First-principles data

## CuNbS3 (Pnma), F on S's site, site 4c at 0.42 0.25 0.67
DFT-HSE06 results
remark: further charges may be stable
(+/0) donor level above the valence band: 0.60 eV
donor ionization energy (+/0): 0.41 eV

## skutterudite IrAs<sub>3</sub>, Se at the As position
r2SCAN with HSE06 band edges results
remark: further charges may be stable
(+/−) transition level above the valence band: 0.12 eV
(+/−) transition level below the conduction band: 0.63 eV

## zirconium-oxygen glass (33.3 at.% Zr and 66.7 at.% O), C in an interstitial position, averaged over sites
DFT-HSE06 results
remark: this method failed its lab check; a learned potential made the glass; often metastable
(+/0) donor level above the valence band: 3.50 eV
donor ionization energy (+/0): 1.71 eV
acceptor ionization energy (0/−): 3.81 eV
(0/−) acceptor level below the conduction band: 1.40 eV
(+/−) transition level above the valence band: 3.66 eV
(+/−) transition level below the conduction band: 1.55 eV

## trigonal WMo<sub>2</sub>Se<sub>2</sub>S<sub>4</sub> (P3m1), S-site vacancy, on the 1b lattice site, (x, y, z) = (1/3, 2/3, 0.42)
DFT-HSE06 results
acceptor ionization energy (0/−): 0.84 eV
(0/−) acceptor level below the conduction band: 0.31 eV

## m-HfO<sub>2</sub>, C at the O position adjacent to N at the O position
PBE0 results
remark: a level of C_O–N_O may be missing
(3+/2+) triple donor level above the valence band: 3.25 eV
(2+/+) double donor level above the valence band: 3.59 eV
(+/3−) transition level above the valence band: 4.08 eV

## tantalum-oxygen glass (28.6 at.% Ta and 71.4 at.% O), Cu at the Ta position, averaged over sites
DFT-HSE06 results
remark: this method failed its lab check; a learned potential made the glass; often metastable
(−/2−) double acceptor level above the valence band: 2.26 eV
(−/2−) double acceptor level below the conduction band: 2.62 eV

## TlVO(SO4)2 (P212121), Cl on O's site, site 4a at 0.21 0.23 0.62
DFT-HSE06 results
remark: further charges may be stable
(+/0) donor level above the valence band: 1.59 eV
donor ionization energy (+/0): 1.13 eV

## ZnMoTeO6 (P21212), N on O's site, site 4c at 0.24 0.18 0.21
DFT-HSE06 results
remark: further charges may be stable
(3+/2+) triple donor level above the valence band: 1.21 eV
(3+/2+) triple donor level below the conduction band: 2.92 eV
(2+/−) transition level above the valence band: 1.39 eV
(2+/−) transition level below the conduction band: 2.74 eV

## tetragonal BeCN<sub>2</sub> (I-42d), N-site vacancy
r2SCAN with HSE06 band edges results
remark: further charges may be stable
(+/0) donor level above the valence band: 4.05 eV
donor ionization energy (+/0): 1.75 eV

## monoclinic Mg<sub>6</sub>SeS<sub>5</sub> (C2/m), Mg interstitial
DFT-HSE06 results
remark: further charges may be stable
(2+/+) double donor level above the valence band: 2.91 eV
(2+/+) double donor level below the conduction band: 0.63 eV

## Ca2NF (Fd-3m), O on N's site
r2SCAN with HSE06 band edges results
remark: further charges may be stable
(+/−) transition level above the valence band: 2.25 eV
(+/−) transition level below the conduction band: 0.75 eV

## LaAs2 (Cc), O on As's site, site 4a at 0.2 0.38 0.1
r2SCAN with HSE06 band edges results
(+/−) transition level above the valence band: 0.68 eV
(+/−) transition level below the conduction band: 0.37 eV